Compound, Space group, Method, Result
B2 ScRh, Pm-3m, revPBE+D3, unit cell volume (2 atoms) 31.84 Å³
K3Nb2AsSe11, Cc, r2SCAN-L, volume of the conventional unit cell (Z = 4) 1951 Å³; volume per atom 28.69 Å³
iridium(III) fluoride, "R3̄c, no. 167", SevenNet-l3i5 (machine-learned potential), volume of the conventional unit cell (hexagonal axes) 306.8 Å³; number of formula units Z 6
NiFe₂F₈ (nickel iron fluoride), "C2, no. 5", r2SCAN+U, volume of the conventional unit cell 608.5 Å³; number of formula units Z 4; volume per atom 13.83 Å³
cobalt monoboride, "Pnma, no. 62", GGA-PBE, unit cell volume (Z = 4) 62.00 Å³; volume per atom 7.750 Å³
SrPbTe₂ (strontium lead telluride), "R3̄m, no. 166", rev-vdW-DF2, "unit cell volume (hexagonal axes, 12 atoms) 431.9 Å³"
ordered Hf₀.₅Zr₀.₅Si₂C₃, "Cm, no. 8", HSE, unit cell volume (24 atoms) 287.8 Å³; volume per atom 11.99 Å³
Ta-W-Cu compound Ta₃W₂Cu, "P4/mmm, no. 123", HISS, unit cell volume (6 atoms) 97.57 Å³
Ag-Rh-Pt compound Ag₃RhPt₅, "Fmm2, no. 42", PET-OMAD-S (machine-learned potential), cell volume V 550.2 Å³; number of atoms in the cell 36
W-Cr-Ir compound WCrIr₆, "P4/mmm, no. 123", MACE-MPA-0 (machine-learned potential), volume of the conventional unit cell (8 atoms) 115.5 Å³
ScCuOS, "Pmm2, no. 25", r²SCAN, unit cell volume (Z = 1) 59.17 Å³
CsTaF6, Fm-3m, TM, unit-cell volume 932.3 Å³; number of formula units Z 4